DFT results

zinc-blende GaAs [F-43m], +2.4% uniaxial strain along [110]; DFT (PBEsol); lowest Γ-point phonon frequency excluding acoustic modes (imaginary reported as negative) 255.5 1/cm
α-ThSi2-type LaSi$_2$ [I4$_1$/amd, no. 141]; DFT (PBEsol); lowest Γ-point phonon frequency excluding acoustic modes (imaginary reported as negative) 112.9 1/cm
AlLiSi [F$\bar{4}$3m, no. 216], +1% (110) biaxial strain; DFT (PBEsol); lowest Γ-point phonon frequency excluding acoustic modes (imaginary reported as negative) 337.8 1/cm
CuScSn [F$\bar{4}$3m, no. 216]; DFT (PBEsol); lowest Γ-point phonon frequency excluding acoustic modes (imaginary reported as negative) 185.7 1/cm